Simulation summary

Calculations on LiHgSBr [Pmma] with r²SCAN+rVV10 yield an in-plane electron effective mass of 0.47 m0, a conduction-band density-of-states effective mass of 0.41 m0, a 300 K effective density of conduction-band states NC of 6.5e+18 cm⁻³, a spacing of the two lowest CBs of 0.62 eV, a hole effective mass mp* of 2.2 m0 and an in-plane hole mass of 1.8 m0.

Calculations on stannite HgCu2GeS4 [I-42m] (+2.25% shear strain between [001] and [110]) with r²SCAN yield an average nearest-neighbour interatomic distance of 2.303 angstrom, a minimum first-shell distance around S of 2.251 angstrom and a maximum first-shell bond length around sulfur of 2.579 angstrom.

Calculations on a neutral missing rhodium atom in RhZr2Mg [P4mm] (32-atom cell, from the pure elements) with r²SCAN yield an E_form of 2.2 eV.

Calculations on CB electrons in Nb3SnS6 [P6_322] with HSE06 with spin–orbit coupling yield a Seebeck coefficient at 600 K and a carrier concentration of 1e+18 cm⁻³ of 23 μV K⁻¹, a Seebeck coefficient at 600 K and a carrier concentration of 1e+19 cm⁻³ of 23 μV K⁻¹, a Seebeck coefficient at 600 K and a carrier concentration of 1e+20 cm⁻³ of 24 μV K⁻¹ and a Seebeck coefficient at 600 K and a carrier concentration of 1e+21 cm⁻³ of 29 μV K⁻¹.

Calculations on F substituting for O (site 4 of 5) in Li2UMo2O10 [P-1] (10% F) with r²SCAN yield a net μ_spin per cell of 1 μB and a maximum local spin moment of 0.505 μB.

Calculations on AlRh2Sc8 [Imm2] with r²SCAN yield a hyperbolic bandwidth of 0.00 eV and an interband ε2 averaged over 800–2500 nm of 35.

With r²SCAN, we obtain for Ca3LaZn8 [P3m1] a reflectivity (450 nm) of 67 %, a reflectivity (550 nm) of 67 %, a reflectivity (633 nm) of 70 % and a reflectivity (650 nm) of 70 %.

Calculations on Cs5PdO2Se [P4/mmm] with r²SCAN+rVV10 yield an on-site magnetic moment m_Pd of 0.41 μB and an on-site magnetic moment m_O of 0.26 μB.

Calculations on 2H-CuScO2 [P6_3/mmc] with PBEsol yield an average κL at room temperature of 16.79 W/m·K, a 300 K lattice thermal conductivity (LTC) transverse to the c axis of 14.80 W/m·K, a κL,c(300 K) of 20.75 W/m·K and a direction-averaged lattice contribution to the thermal conductivity at room temperature with every element isotopically pure of 17.06 W/m·K.

With r²SCAN, we obtain for V4CAs2 [Pbam] an E_f of -0.6 eV atom⁻¹.

Calculations on CuRh5Ti4 [P4/mmm] with r²SCAN yield a mean net atomic charge of Ti from Bader analysis of 1.49 e, a mean net atomic charge of Rh from Bader analysis of -1.20 e and a mean net atomic charge of Cu from Bader analysis of 0.02 e.

With r²SCAN+rVV10, we obtain for K3NbBr2Cl6 [C2/m] a DOS-weighted average of E − E_VBM over occupied Cl 3p states of -2.87 eV.